First-principles data

formula  space group  theory  result
tetragonal Pd₄Te (palladium telluride)  P4̄2₁c, No. 114  SevenNet-l3i5 (machine-learned potential)  unit cell volume 176.6 Å³; number of formula units Z 2
In2Al2AsSb3  R3m  GGA-PBEsol  unit cell volume (hexagonal axes) 724.0 Å³; number of formula units Z 3